compound; space group; method; remark; E_form [eV/atom]
In8SnSi7O28; Cm; r2SCANh; -; -2.41
Sr2AgGa3; P-6m2; MS2; doubtful: it includes the strain energy of another functional's geometry; -0.40
Mg₂AgN; Cmcm; r2SCAN; -; -0.48
ScIn₃S₆; C2/m; r2SCAN+rVV10; -; -1.09